Formula & Symmetry & Method & Result \\
\hline
HfPuLiS4 & Imma, no. 74 & r²SCAN & conventional cell volume (Z = 4) 670.3 Å³; volume per atom 23.94 Å³ \\
ordered Ge0.2Si0.8 & R-3m, no. 166 & PET-OMAD-S (machine-learned potential) & unit-cell volume (hexagonal axes) 614.6 Å³; number of atoms in the cell 30 \\
W2ScNaO8 & P-3m1, no. 164 & LDA & unit cell volume (12 atoms) 177.2 Å³ \\
GaInSb2 & C222 & PBE+rVV10L & cell volume (8 atoms) 206.2 Å³ \\
RhTe6Br3 & R-3c, no. 167 & r²SCAN+rVV10 & unit cell volume (hexagonal axes) 1853 Å³; number of atoms in the cell 60 \\
MgAl4V3O16B4 & Pm, no. 6 & r²SCAN+U & cell volume 256.2 Å³; number of atoms in the cell 28 \\
ordered Zn0.75Cd0.25S0.75Se0.25 & Amm2, no. 38 & Stillinger-Weber (force field) & volume of the conventional unit cell 349.0 Å³; number of atoms in the cell 16 \\
KRbGeF6 & P3m1, no. 156 & PBE & unit cell volume (9 atoms) 146.9 Å³; volume per atom 16.32 Å³ \\
magnesium indium selenide & I422, no. 97 & r²SCAN+D3(BJ) & volume of the conventional unit cell (Z = 2) 360.7 Å³; volume per atom 25.77 Å³ \\
Tl2MgC2O6 & R-3, no. 148 & r²SCAN+rVV10 & unit cell volume (hexagonal axes) 471.2 Å³; number of formula units Z 3 \\
Zn3O2 & Cm & r²SCAN & volume of the conventional unit cell (160 atoms) 2000 Å³ \\
Al2YN3 & P3m1, no. 156 & MS2 & unit cell volume (6 atoms) 76.33 Å³; volume per atom 12.72 Å³ \\
Re3CuLi2O12 & I422, no. 97 & r²SCAN & unit cell volume (Z = 8) 5044 Å³; volume per atom 35.03 Å³ \\
RhBa3O5 & Immm, no. 71 & r²SCAN & volume of the unit cell 298.4 Å³; number of formula units Z 2 \\
ordered CdS0.6Se0.2Te0.2 & Imm2, no. 44 & Stillinger-Weber (force field) & unit-cell volume (20 atoms) 541.1 Å³ \\
PtSi & F-43m & PBE & conventional cell volume (Z = 4) 160.0 Å³ \\
K2Ti4O9 & C2/m & r²SCAN+D3(BJ) & unit cell volume 783.9 Å³; number of atoms in the cell 60 \\
strontium orthostannate & Cmce, no. 64 & r²SCAN+D3(BJ)-ATM & conventional cell volume (28 atoms) 413.1 Å³ \\
C9H16O4 & P-1 & r²SCAN+rVV10 & volume of the unit cell (58 atoms) 453.6 Å³ \\
VNi3Pt4 & I4/mmm & r²SCAN & unit cell volume (16 atoms) 213.0 Å³ \\
Sn2HgZnO6 & R3, no. 146 & r²SCAN & volume of the unit cell (hexagonal axes) 360.6 Å³; number of formula units Z 3 \\
CuAgCl2 & R-3m, no. 166 & GFN1-xTB (tight binding) & unit cell volume (hexagonal axes) 226.8 Å³; number of atoms in the cell 12 \\
WMn2O5 & P-1, no. 2 & r²SCAN+U & unit cell volume (Z = 2) 185.8 Å³; volume per atom 11.61 Å³ \\
HfSr6O8 & Fm-3m, no. 225 & PBEsol & conventional cell volume 1024 Å³; number of atoms in the cell 60 \\
PdAu2 & Cmcm & PBE & volume of the unit cell 203.9 Å³; number of formula units Z 4; volume per atom 16.99 Å³ \\
BaTaNbO6 & P3 & r²SCANh & unit cell volume (Z = 1) 140.3 Å³; volume per atom 15.59 Å³ \\
CdRb2SbH & P21/m, no. 11 & HSE06 & unit cell volume 352.6 Å³; number of formula units Z 2 \\
NbTaHfC3 & Imm2, no. 44 & HSE06 & cell volume (12 atoms) 137.3 Å³; volume per atom 11.44 Å³ \\
LuNaO2 & R-3m, no. 166 & r²SCAN & unit cell volume (hexagonal axes) 156.6 Å³; number of atoms in the cell 12 \\
HfMgN2 & P3m1, no. 156 & PBEsol & unit-cell volume (Z = 1) 49.30 Å³ \\
PbBa2SbO6 & R-3, no. 148 & r²SCAN & cell volume V (hexagonal axes) 465.0 Å³; number of atoms in the cell 30 \\
Hg2ZrF6 & R3 & r²SCAN & unit cell volume (hexagonal axes) 478.4 Å³; number of formula units Z 3 \\